Computed values

Crystal & Space group & System & Theory & Result \\
\hline
trirutile-type nickel antimonate & - & O 1s XPS peak, reference: IrO2, in space group 136 & r2SCAN & core-electron binding energy (CEBE) measured from the VB top 529.47 eV; chemical shift of the core level -0.53 eV; initial-state contribution to the core-level shift -2.10 eV; BE shift due to core-hole screening 1.56 eV \\
calcium tungstate (CaWO4) & I4_1/a & O 1s XPS peak & HSE06 & core-electron binding energy (CEBE) measured from the VB top 526.70 eV \\
SrAg2P4O12 & P4/nbm & P 2p3/2 XPS peak & HSE06 & core-electron binding energy (CEBE) measured from the VB top 131.87 eV \\
delafossite CuNbN2 & - & Cu 2p XPS peak, reference: copper, in space group 225 & r2SCAN & core-electron binding energy (CEBE) measured from the VB top 932.30 eV; chemical shift of the core level -0.40 eV; initial-state contribution to the core-level shift -0.86 eV; BE shift due to core-hole screening 0.45 eV \\
thortveitite-type scandium disilicate & - & O 1s XPS peak, reference: IrO2, in space group 136 & r2SCAN & core-electron binding energy (CEBE) measured from the VB top 528.58 eV; chemical shift of the core level -1.42 eV; initial-state contribution to the core-level shift -3.89 eV; BE shift due to core-hole screening 2.47 eV \\
orthorhombic lanthanum indate & Pnma & In 3d5/2 XPS peak & HSE06 & core-electron binding energy (CEBE) measured from the VB top 439.14 eV \\
orthorhombic barium metaniobate & C222_1 & Ba 3d XPS peak, reference: barium, in space group 229 & r2SCAN & core-electron binding energy (CEBE) measured from the VB top 778.01 eV; chemical shift of the core level -2.49 eV; initial-state contribution to the core-level shift -4.43 eV; BE shift due to core-hole screening 1.94 eV \\
YVO4 & I41/amd & V 2p core level, reference: vanadium, in space group 229 & r2SCAN & core-electron binding energy (CEBE) measured from the VB top 514.30 eV; chemical shift of the core level 2.20 eV; initial-state contribution to the core-level shift 0.02 eV; BE shift due to core-hole screening 2.18 eV \\
monoclinic yttrium oxytungstate & - & O 1s XPS peak & HSE06 & core-electron binding energy (CEBE) measured from the VB top 526.32 eV \\
KHoBeF6 & P21/m & Be 1s core level & HSE06 & core-electron binding energy (CEBE) measured from the VB top 109.07 eV \\
calcium orthovanadate (Ca3V2O8) & C2/m & O 1s XPS peak & HSE06 & core-electron binding energy (CEBE) measured from the VB top 526.37 eV \\
strontium zirconate (SrZrO3) & P4/mbm & Sr 3d XPS peak, reference: strontium, in space group 225 & r2SCAN & core-electron binding energy (CEBE) measured from the VB top 131.67 eV; chemical shift of the core level -2.53 eV; initial-state contribution to the core-level shift -4.21 eV; BE shift due to core-hole screening 1.68 eV \\
BaAgAs & P6_3/mmc & Ba 3d XPS peak, reference: barium, in space group 229 & r2SCAN & core-electron binding energy (CEBE) measured from the VB top 780.27 eV; chemical shift of the core level -0.23 eV; initial-state contribution to the core-level shift -1.06 eV; BE shift due to core-hole screening 0.83 eV \\
Ag4HgGe2S7 & Cc & S 2p XPS peak, reference: 2H-TaS2, in space group 194 & r2SCAN & core-electron binding energy (CEBE) measured from the VB top 161.44 eV; chemical shift of the core level 0.63 eV; initial-state contribution to the core-level shift 0.25 eV; BE shift due to core-hole screening 0.38 eV \\
α-zinc orthovanadate & - & V 2p3/2 XPS peak & HSE06 & core-electron binding energy (CEBE) measured from the VB top 514.14 eV \\